DFT results

With r2SCAN with HSE06's shift, we obtain for melt-quenched amorphous (SnO2)0.396(ZrO2)0.286(MgO)0.22(Ga2O3)0.099 (remark: a learned potential made the glass) a refractive index at 633 nm of 1.980.
With r2SCAN with HSE06's shift, we obtain for melt-quenched amorphous B66H34 (at.%, 1.306 g/cm3) (remark: a learned potential made the glass; this method failed a lab check: refractive index) a refractive index at 633 nm of 2.220.